Simulation summary

Compound & Symmetry & Method & Result \\
\hline
hexagonal Nb$_{3}$ZrN$_{4}$ & P-6m2, #187 & DFT (r2SCAN) & unit cell volume (Z = 1) 89.52 Å³ \\
orthorhombic HRhS$_{2}$ & Pmn2$_{1}$, #31 & r²SCAN+D3(BJ) & unit cell volume 124.8 Å³; number of formula units Z 2 \\
rhombohedral In$_{2}$SnTe$_{4}$ & R-3m, #166 & r²SCAN+rVV10 & unit cell volume (hexagonal axes) 663.0 Å³; number of formula units Z 3 \\
rhombohedral Al$_{2}$Ga$_{2}$InP$_{5}$ & R3m, #160 & PET-OMat-S+D3(BJ) (machine-learned potential) & unit cell volume (hexagonal axes) 636.6 Å³; number of formula units Z 3 \\
Zr3Au3Zn3Al2Ga & P-1 & DFT (r2SCAN) & unit cell volume (Z = 2) 414.6 Å³ \\
monoclinic ErCl$_{3}$ (erbium chloride) & C2/m, #12 & BEEF-vdW & unit cell volume 510.9 Å³; number of atoms in the cell 16; volume per atom 31.93 Å³ \\
orthorhombic Cu$_{2}$TlCsF$_{4}$ & I222, #23 & DFT (r2SCAN) & unit cell volume (16 atoms) 318.3 Å³; volume per atom 19.89 Å³ \\
monoclinic CdAuKS$_{2}$ & P2/c, #13 & DFT-PBEsol & unit cell volume (Z = 2) 253.4 Å³ \\